According to r2SCAN, ErSb on AlGaAs2(001) has a γ_int of 0.55 J/m². At the r2SCAN level, Mg2MnRuN4 [I-4] shows a formation energy from the elements of -0.40 eV per atom. According to r2SCAN, LuAuSn [F-43m] has a shear modulus G of 50 GPa and a modulus of elasticity of 127 GPa. At the r2SCAN level, monoclinic Ac2Mn2S5 [C2/m] shows an energy above the ground-state hull of 9 meV/atom, a cohesive energy of 5.04 eV per atom, a density of 5.71 g/cm3 and a formation energy with SOC of -1.894 eV per atom. According to r2SCAN, Y2RhPtAl4 [Amm2] has a shear modulus G of 50.7 GPa, a modulus of elasticity of 130 GPa, a Poisson coefficient of 0.28, a density of 6.37 g/cm3, a K of 95.4 GPa and a universal anisotropy of 0.73. According to r2SCAN, tetragonal Sr2Pd4AuSb3 [P-4m2] has a density of 8.46 g/cm3. At the r2SCAN+rVV10 with HSE06 band edges level, V on Na's site in antifluorite Na2Se [Fm-3m] (in the growth that favours it most) shows an E_form (EF at midgap) of 0.95 eV. According to r2SCAN, Ca6AgZn [I4/mmm] has a Vzz at the Ag nucleus of 1.03 ×10²¹ V/m², a η of the EFG at Ag of 0.00, a Vzz at the Zn nucleus of -0.35 ×10²¹ V/m², a η of the EFG at Zn of 0.00, a size of the Zn NMR quadrupolar coupling CQ of 1.04 MHz and a highest Zn NQR frequency of 0.313 MHz. According to vdW-DF3-opt2, rhombohedral Pb2TeBr2 [R-3m] (remark: without LO-TO splitting) has a top zone-centre optical mode of 129 cm^-1. According to r2SCAN, Y2Pd4ZnGe3 [P-4m2] has a colour parameter L* of 78, an a* value of -1, a color parameter b* of 13 and a CIE 1976 a,b chroma of 13. At the r2SCAN with HSE06 band edges level, a selenium antisite on the nitrogen site in hexagonal Hf2N2Se [P6_3/mmc] (in the growth limit that most favours this defect) shows a charge-state +1 formation energy (EF at the VB maximum) of 1.95 eV and a charge-state 0 formation energy (EF at the VB maximum) of 3.40 eV. At the PBEsol level, tetragonal TaNb2Mo2Rh [I4mm] shows a DOS near EF (about ±0.4 eV) of 0.701 states/eV per atom, a GH of 75.35 GPa, an E_Hill of 204.5 GPa, a frequency of the highest optical mode at Γ in the computed cell of 258.3 cm^-1, a ΔH_mix relative to Ta3Mo2Rh (P4/mmm) and Nb3Mo2Rh (P4/mmm) of 0.598 meV/atom and an isotropic Poisson ratio (VRH) of 0.357. At the r2SCAN level, cubic ScZrIrZn [F-43m] shows a reflectance dip wavelength of 480 nm and a R_min at the reflectivity dip of 35 %. According to r2SCAN, a neutral vacant cadmium site in orthorhombic Cu2Cd2Zn2GeS7 [Imm2] (in the cadmium-rich limit) has an E_f of 3.03 eV. According to r2SCAN + SOC, orthorhombic LaScSe3 [Pnma] has a hole-band spin splitting of 0.00 meV, a linear spin-splitting coefficient for holes of 0.00 eV Å, a magnitude of the conduction-band spin splitting of 0.00 meV and a conduction-band spin-splitting constant α of 0.00 eV Å. At the r2SCAN level, tetragonal BaCa4Co2N4 [P4/ncc] (absolute temperature 300 K) shows a lattice thermal conductivity of 4.0 W m⁻¹ K⁻¹, an isotope-pure lattice thermal conductivity (LTC) of 4.1 W m⁻¹ K⁻¹, a lattice thermal conductivity at a crystallite size of 100 nm of 2.7 W m⁻¹ K⁻¹, a lattice thermal diffusivity of 2.2 mm²/s, a ρc_v of 1.85 MJ/(m³ K) and a heat-capacity-weighted mean anharmonic linewidth relative to frequency (%) of 1.5. According to r2SCAN, monoclinic KSrCuH4 [P2_1/m] has a K0 of 23 GPa. According to PBEsol, Nb2Ru2CN [Pm] (on the lattice of Mo2Ru2CN) has a DOS near EF (about ±0.2 eV) of 0.662 states/eV per atom, a directionally averaged bare plasma frequency of 3.867 eV and an orientationally averaged ρλ figure of merit of 11.07 10⁻¹⁶ Ω m². At the r2SCAN level, orthorhombic TbPtGa [Pnma] shows a mean Bader effective charge QB of Tb of 1.63 e, a mean Bader effective charge QB of Pt of -1.73 e and a mean Bader effective charge QB of Ga of 0.10 e. At the r2SCAN level, tetragonal Ti2Ni2In [P4/mbm] shows a theoretical band-gap energy of 0.00 eV. According to r2SCAN+rVV10, MoSe2(0001) [P6_3/mmc] with a Pt(111) [Fm-3m] overlayer has a d_min (film–substrate) of 2.56 angstrom and an interface dipole barrier of 0.972 eV. At the r2SCANh level, Cd2SnGeP4 [I-4] shows a formation energy from the elements of -0.18 eV per atom. At the r2SCAN+U and HSE06 level, La3FeO6 [Cmc21] shows a maximum polar-mode LO frequency ωLO of 644 cm^-1. According to r2SCAN+rVV10, amorphous In0.19Ge0.27Te0.54 (remark: a learned potential made the glass) has a density of 5.630 g/cm3, a modulus of elasticity of 28.939 GPa, an average CN of 3.183, a mean bond length ⟨d⟩ of 2.786 angstrom and an E_form of -0.109 eV per atom.